First-principles data

Compound	Space group	Theory	Result
MgNi4As2	P4_2/mnm, no. 136	DFT (r2SCAN)	energy above hull 11 meV/atom; cohesive energy 4.05 eV/atom; states at Fermi level 0.50 per eV per atom; unenhanced Sommerfeld coefficient 8.26 mJ/(mol K²); density 7.30 g/cm³
Ho11In6Ge4	I4/mmm, no. 139	DFT (r2SCAN)	energy above hull 0.0 meV/atom; states at Fermi level 0.39 per eV per atom; unenhanced Sommerfeld coefficient 19.1 mJ/(mol K²); density 8.83 g/cm³
Na2PdH4	I4/mmm, no. 139	a learned potential, harmonic, on a structure that the potential relaxed and DFT didn't	ratio of the lowest phonon gap's upper edge to its lower (1 if there is no gap) by a learned potential 1.41; zero-point energy by a learned potential 123.1 meV per atom; vibrational entropy at 298 K by a learned potential 131.6 J/(mol K)
Hf3Ru4Sn	Pmmm, no. 47	DFT (r2SCAN)	energy above hull 37 meV/atom; cohesive energy 6.68 eV/atom; states at Fermi level 0.06 per eV per atom; unenhanced Sommerfeld coefficient 1.20 mJ/(mol K²); density 13.15 g/cm³; formation energy with spin-orbit coupling -0.743 eV/atom
Al2GeTe	I-42d	r²SCAN+rVV10, quasi-harmonic to first order, at constant pressure, with the electrons' part, if any	heat capacity at constant pressure at 300 K by r2SCAN 90.8 J/(mol K)
SrCa2Zn	Cmcm, no. 63	DFT (r2SCAN)	energy above hull 23 meV/atom; cohesive energy 1.97 eV/atom; states at Fermi level 0.98 per eV per atom; unenhanced Sommerfeld coefficient 9.24 mJ/(mol K²); density 2.59 g/cm³
TiVRu2	P4/mmm, no. 123	DFT-PBEsol	mean linear thermal expansion coefficient at 300 K 7.441 10⁻⁶/K; mean Grüneisen parameter at 300 K 1.966; heat capacity at constant pressure at 300 K 96.00 J/(mol K); entropy at 298.15 K 116.32 J/(mol K)
MgZrPd2Bi2	I-42d	DFT (r2SCAN)	vibrational entropy (50 K) 30.0 J/(mol K); vibrational entropy (100 K) 88.8 J/(mol K); vibrational entropy (200 K) 175.8 J/(mol K); vibrational entropy (298 K) 232.2 J/(mol K); vibrational entropy (600 K) 334.8 J/(mol K); vibrational entropy (1000 K) 410.4 J/(mol K)
C15 GdRh2	-	DFT (r2SCAN)	energy above hull 0.0 meV/atom; cohesive energy 5.70 eV/atom; states at Fermi level 0.48 per eV per atom; unenhanced Sommerfeld coefficient 3.39 mJ/(mol K²); density 11.33 g/cm³
LaNi2Ga	Pmma	DFT (r2SCAN)	energy above hull 5 meV/atom; cohesive energy 4.53 eV/atom; states at Fermi level 0.50 per eV per atom; unenhanced Sommerfeld coefficient 4.72 mJ/(mol K²); density 7.65 g/cm³
Mg2HfO4	C2/m, no. 12	DFT (r2SCAN)	vibrational entropy (50 K) 7.0 J/(mol K); vibrational entropy (100 K) 25.9 J/(mol K); vibrational entropy (200 K) 74.9 J/(mol K); vibrational entropy (298 K) 120.4 J/(mol K); vibrational entropy (600 K) 224.0 J/(mol K); vibrational entropy (1000 K) 308.7 J/(mol K)
AgCr2Te4	Fd-3m, no. 227	r²SCAN+rVV10	isochoric heat capacity (50 K) 71.4 J/(mol K); isochoric heat capacity (100 K) 126.7 J/(mol K); isochoric heat capacity (200 K) 159.6 J/(mol K); isochoric heat capacity (298 K) 167.3 J/(mol K); isochoric heat capacity (600 K) 172.9 J/(mol K); isochoric heat capacity (1000 K) 173.6 J/(mol K)